DFT results

Task: estimate the r²SCAN+rVV10 result for Ca2Zn2I in No. 194.
Answer: volume of the conventional unit cell (Z = 2) 271.6 Å³

Q: What does DFT (r2SCAN) give for CsLiCd2Te3 in Pmm2?
A: The cell volume V is 245.4 Å³, the number of atoms in the cell is 7 and the volume per atom is 35.06 Å³.